DFT-PBEsol predicts that tetragonal NbTiO₄ (I4̄m2) has a total spin moment of 0.53 μB per formula unit. DFT-HSE06 gives VGaO3 (R-3) (remark: other calculations of this phase find no net moment) a net magnetic moment of 2.0 μB/formula unit. DFT-HSE06 gives KMgAs (P4/nmm) a total magnetic moment of 0.00 μB per formula unit. DFT-r2SCAN gives orthorhombic Gd₂SiO₄Te (Pbcm) a total magnetic moment per formula unit of 0.00 μB. DFT-r2SCAN predicts that tetragonal Ti₂Si (I4/mcm) has a magnetic moment of 0.00 μB/formula unit. r2SCAN+U predicts that triclinic Al₂NiO₄ (P1) has a total spin moment per formula unit of 0.00 μB. DFT-r2SCAN gives trigonal Zr₆ON (P3̄1c) a total magnetic moment per formula unit of 0.00 μB. DFT-r2SCAN predicts that rhombohedral BaCd₂As₂O₈ (R3̄) has a net moment m per formula unit of 0.00 μ_B. DFT-r2SCAN predicts that tetragonal Rh₁₂Pt₂Co (I4/m) (remark: another spin order may be lower) has a net moment m per formula unit of 3.69 μ_B. LAK gives orthorhombic BiFe (Cmcm) (remark: not the ground state) a magnetic moment of 0.00 μB/formula unit. DFT-r2SCAN gives FeNi4Al6 (Immm) a magnetic moment of 0.00 μB per formula unit. DFT-r2SCAN predicts that Li2CdZnP2 (P-4m2) has a total spin moment of 0.00 μB per formula unit.